compound & space group & theory & remark & magnetic moment [μB/formula unit] \\
\hline
Hg$_2$Tl$_7$ & No. 12 & r²SCAN+rVV10 & - & 0.00 \\
URuB4 & Cmmm & r²SCAN & - & 0.00 \\
potassium pentafluoroaluminate (K$_2$AlF$_5$) & No. 123 & r²SCAN & - & 0.00 \\
Zr$_6$CrIn$_2$ & No. 189 & r²SCAN & - & 0.00 \\
La$_6$PtAs$_2$ & No. 189 & r²SCAN+rVV10 & - & 0.57 \\
MnVO$_4$ & No. 65 & HSEsol & - & 4.00 \\
W$_3$O$_8$ & No. 65 & r²SCAN+U & - & 0.00 \\
Hf$_2$O & No. 58 & r²SCAN & - & 0.00 \\
L12 Mn$_3$Ge & No. 221 & PBEsol & other calculations of this phase find no net moment & 5.01 \\
TiNb$_3$C$_4$ & No. 65 & PBEsol & - & 0.00 \\
sodium thiocyanate (NaSCN) & No. 31 & r²SCAN & - & 0.00 \\
BiAlO$_3$ & No. 54 & r²SCAN & - & 0.00 \\
NaBiSe2 & I41/amd & r²SCAN+rVV10 & - & 0.00 \\
monoclinic lithium zirconate & No. 15 & HSE06 & - & 0.00 \\
rhombohedral Bi2Se3 & R-3m & r²SCAN+rVV10 & - & 0.00 \\
lanthanum dialuminide (LaAl$_2$) & No. 191 & r²SCAN & - & 0.00 \\
C54 titanium digermanide & No. 70 & PBEsol & - & 0.00 \\
Eu$_5$Zn$_2$Ga$_7$ & No. 63 & PBE+U & another spin order may be lower & 35.76 \\
wurtzite-derived Mg$_2$PN$_3$ & - & HSE06 & - & 0.00 \\
Nb$_6$SbTe & No. 200 & r²SCAN & - & 0.00 \\
MnPd$_2$PtO$_6$ & No. 65 & TASK & another spin order may be lower & 4.81 \\
TiFe$_2$Al & No. 123 & r²SCAN & other calculations of this phase find no net moment & 0.63 \\
ZnAlN & No. 6 & r²SCAN & - & 0.00 \\
BaNi$_3$O$_4$ & No. 65 & PBEsol & not the ground state & 1.67 \\
Sc2Co12P7 & P-6 & r²SCAN & - & 6.11 \\
Cu$_8$Si & No. 139 & revTPSS & - & 0.00 \\
Ba2SrWO6 & P21 & r²SCAN & - & 0.00 \\
Ni$_3$Mn$_2$TeO$_8$ & No. 166 & r²SCAN+U & - & 4.00 \\
SrScBrO$_6$ & No. 149 & r²SCAN & - & 0.00 \\
Li4HgAs2 & Ima2 & r²SCAN & - & 0.00 \\
Ce2Mn3Cu9P7 & P-6 & r²SCAN & the magnetic order is undecided & 0.00 \\
EuRh$_2$ & No. 227 & PBEsol+U & - & 6.59 \\